Computed values

HSE predicts that CsNaTcO4 (I-4) has a largest sphere-integrated Tc moment magnitude of 0.41 Bohr magnetons. r²SCAN predicts that Ca8ZnIn2 (C2/m) has a spin polarization at E_F of -51 %. r²SCAN predicts that CaAl2 on a 6H-SiC(000-1) substrate has an interfacial energy per unit area (γ_int) of 1.38 J/m². r²SCAN predicts that Ni9Al2Te (P4/mmm) has a J_s of 0.16 T and a spin polarization at E_F of -38 %. GGA-PBEsol gives HfPdAgSn (F-43m) a ΔE_f of -0.38 eV atom⁻¹. r²SCAN+U predicts that NpPuO5 (C2/c) has a ΔE_f of -3.11 eV atom⁻¹. r²SCAN gives Sr2Ir3CuGe4 (P-4m2) an Ir 5d PDOS per atom integrated over occupied states of 8.2, a centroid of the occupied Ir 5d PDOS (E_F = 0) of -2.86 eV, a Cu 3d PDOS per atom integrated over occupied states of 9.7, a centroid of the occupied Cu 3d PDOS (E_F = 0) of -3.40 eV, a Ge 4s PDOS per atom integrated over occupied states of 1.5 and a centroid of the occupied Ge 4s PDOS (E_F = 0) of -9.20 eV. r²SCAN predicts that TaRhPdPt (I-4m2) has an unscreened Drude plasma energy of 4.80 eV, a minimum unscreened plasma energy over polarizations of 4.64 eV, a fraction of incident sunlight absorbed by an opaque specimen of 44 %, a T_vis of a 10 nm film of 18 %, a spectral width of the hyperbolic regime of 0.00 eV and an avg. Im ε_inter for λ from 800 to 2500 nm of 32. r²SCAN+U gives NaSrFeF6 (P212121) a square root of the a-axis mean-square displacement of Fe at 298 K of 0.106 Å, an rms displacement u_rms of Fe along [010] at T = 298 K of 0.106 Å, an rms thermal displacement of Fe atoms parallel to c at 298 K of 0.102 Å, a square root of the a-axis mean-square displacement of F at 298 K of 0.150 Å, an rms displacement u_rms of F along [010] at T = 298 K of 0.151 Å and an rms thermal displacement of F atoms parallel to c at 298 K of 0.145 Å. r²SCAN predicts that SrBiO2(NO3) (Cm) has a bulk elastic modulus of 48 GPa. r²SCAN predicts that ordered AlAs0.5P0.5 (P-4m2) (calculated at 600 K) has a κ_ph ∥ a of 29 W/m-K, a κ_lat (b axis) of 29 W/m-K and a lattice thermal conductivity along [001] of 23 W/m-K. r²SCAN+rVV10 gives a ScRh3(100)/t-HfO2(001) stack (remark: this method failed a lab check: work of separation) a work of interfacial separation of 2.28 J/m². r²SCAN predicts that CuO (I4/m) has a calculated slope of the minimum direct gap vs. ln(V/V_0) of -1.13 eV, a volume scaling exponent of the magnetic moment of 0.33 and a hydrostatic bulk modulus of 86.3 GPa. r²SCAN predicts that Mn3Fe2Ge2Si (Cm) has a shear elastic modulus of 70 GPa and a Young modulus of 171 GPa. r²SCAN+rVV10 gives a LaTe(100)/cubic TaN(100) stack a work of interfacial separation of 1.15 J/m², a minimum distance across the interface d_min of 2.51 Å and a work function of LaTe minus that of TaN of 0.187 eV. HSE gives Ba2SnTe3(11-20) (P-3m1) (4.8-Å-thick slab) a surface ionization energy of 4.44 eV.